Calculated properties

Compound; Space group; System; Method; Result
MnIrS3; R-3; at 300 K; DFT-r2SCAN; "cubic anharmonic force as a percentage of the harmonic force at classical thermal displacements 16; percentage contribution of four-phonon processes to the scattering of heat-carrying phonons 4; tunnelling contribution as a percentage of thermal conductivity 2"
LuOI (lutetium oxyiodide); P4/nmm; at T = 600 K; r2SCAN+rVV10; "cubic anharmonic force as a percentage of the harmonic force at classical thermal displacements 21; percentage contribution of four-phonon processes to the scattering of heat-carrying phonons 18; tunnelling contribution as a percentage of thermal conductivity 7"
KFeS2; C2/c; at 300 K; DFT-r2SCAN; "cubic anharmonic force as a percentage of the harmonic force at classical thermal displacements 21; percentage contribution of four-phonon processes to the scattering of heat-carrying phonons 20; tunnelling contribution as a percentage of thermal conductivity 10"
MnBO3; C2/c; at T = 300 K; r2SCAN+U; "cubic anharmonic force as a percentage of the harmonic force at classical thermal displacements 13; percentage contribution of four-phonon processes to the scattering of heat-carrying phonons 5; tunnelling contribution as a percentage of thermal conductivity 2"
BeCdSn2As4; I-4; at 300 K; r2SCAN+rVV10; "cubic anharmonic force as a percentage of the harmonic force at classical thermal displacements 17; percentage contribution of four-phonon processes to the scattering of heat-carrying phonons 14; tunnelling contribution as a percentage of thermal conductivity 0.00"
Ca5MnSe6; C2/m; at T = 300 K; r2SCAN+rVV10; "cubic anharmonic force as a percentage of the harmonic force at classical thermal displacements 19; percentage contribution of four-phonon processes to the scattering of heat-carrying phonons 22"
HfS2 (hafnium disulfide); P21/m; at T = 600 K; DFT-r2SCAN; "cubic anharmonic force as a percentage of the harmonic force at classical thermal displacements 22; percentage contribution of four-phonon processes to the scattering of heat-carrying phonons 10; tunnelling contribution as a percentage of thermal conductivity 4"
Co21Ge2B6; Fm-3m; at T = 300 K; DFT-r2SCAN; "cubic anharmonic force as a percentage of the harmonic force at classical thermal displacements 17; percentage contribution of four-phonon processes to the scattering of heat-carrying phonons 6; tunnelling contribution as a percentage of thermal conductivity 7"
YScO2(O2); Cm; at 300 K; DFT-r2SCAN; "cubic anharmonic force as a percentage of the harmonic force at classical thermal displacements 17; percentage contribution of four-phonon processes to the scattering of heat-carrying phonons 3; tunnelling contribution as a percentage of thermal conductivity 2"
PSe; C2/m; at T = 600 K; r2SCAN+rVV10; "cubic anharmonic force as a percentage of the harmonic force at classical thermal displacements 22; percentage contribution of four-phonon processes to the scattering of heat-carrying phonons 37; tunnelling contribution as a percentage of thermal conductivity 4"
Na5AmO6; C2/m; at T = 300 K; DFT-r2SCAN; "cubic anharmonic force as a percentage of the harmonic force at classical thermal displacements 17; percentage contribution of four-phonon processes to the scattering of heat-carrying phonons 21; tunnelling contribution as a percentage of thermal conductivity 12"
SrRuO3 (SRO); P21/m; at T = 300 K; DFT-r2SCAN; "cubic anharmonic force as a percentage of the harmonic force at classical thermal displacements 16; percentage contribution of four-phonon processes to the scattering of heat-carrying phonons 14; tunnelling contribution as a percentage of thermal conductivity 2"
BeZnGe2As4; I-4; at 600 K; DFT-r2SCAN; "cubic anharmonic force as a percentage of the harmonic force at classical thermal displacements 22; percentage contribution of four-phonon processes to the scattering of heat-carrying phonons 14; tunnelling contribution as a percentage of thermal conductivity 1"
ZnInCrSe4; Imma; at T = 600 K; DFT-r2SCAN; "cubic anharmonic force as a percentage of the harmonic force at classical thermal displacements 26; percentage contribution of four-phonon processes to the scattering of heat-carrying phonons 12; tunnelling contribution as a percentage of thermal conductivity 10"
MgCdS2; I-42d; at 300 K; DFT-r2SCAN; "cubic anharmonic force as a percentage of the harmonic force at classical thermal displacements 22; percentage contribution of four-phonon processes to the scattering of heat-carrying phonons 14; tunnelling contribution as a percentage of thermal conductivity 2"
ordered Mg0.5Zn0.5O; P3m1; at T = 600 K; DFT-r2SCAN; "cubic anharmonic force as a percentage of the harmonic force at classical thermal displacements 29; percentage contribution of four-phonon processes to the scattering of heat-carrying phonons 14; tunnelling contribution as a percentage of thermal conductivity 1"
Cu2HfTe2Se; C2/m; at T = 600 K; DFT-r2SCAN; "cubic anharmonic force as a percentage of the harmonic force at classical thermal displacements 30; percentage contribution of four-phonon processes to the scattering of heat-carrying phonons 13; tunnelling contribution as a percentage of thermal conductivity 10"
SrBiO2F; P21/m; at T = 300 K; DFT-r2SCAN; "cubic anharmonic force as a percentage of the harmonic force at classical thermal displacements 18; percentage contribution of four-phonon processes to the scattering of heat-carrying phonons 9; tunnelling contribution as a percentage of thermal conductivity 8"
low-temperature Ru2Ge3; -; at T = 600 K; DFT-r2SCAN; "cubic anharmonic force as a percentage of the harmonic force at classical thermal displacements 19; percentage contribution of four-phonon processes to the scattering of heat-carrying phonons 12; tunnelling contribution as a percentage of thermal conductivity 41"
P-copper tungsten sulfide; -; at T = 300 K; r2SCAN+rVV10; "cubic anharmonic force as a percentage of the harmonic force at classical thermal displacements 17; percentage contribution of four-phonon processes to the scattering of heat-carrying phonons 10; tunnelling contribution as a percentage of thermal conductivity 2"
ZrTeSeS; P21/m; at T = 300 K; r2SCAN+rVV10; "cubic anharmonic force as a percentage of the harmonic force at classical thermal displacements 18; percentage contribution of four-phonon processes to the scattering of heat-carrying phonons 4; tunnelling contribution as a percentage of thermal conductivity 3"
Ba7Cl2F12; P-6; at T = 300 K; DFT-r2SCAN; "cubic anharmonic force as a percentage of the harmonic force at classical thermal displacements 21; percentage contribution of four-phonon processes to the scattering of heat-carrying phonons 16; tunnelling contribution as a percentage of thermal conductivity 29"
CuInGa4Te8; P-42m; at 600 K; r2SCAN+rVV10; "cubic anharmonic force as a percentage of the harmonic force at classical thermal displacements 28; percentage contribution of four-phonon processes to the scattering of heat-carrying phonons 16; tunnelling contribution as a percentage of thermal conductivity 6"
ErAgW2O8; C2/m; at T = 300 K; DFT-r2SCAN; "cubic anharmonic force as a percentage of the harmonic force at classical thermal displacements 14; percentage contribution of four-phonon processes to the scattering of heat-carrying phonons 13; tunnelling contribution as a percentage of thermal conductivity 23"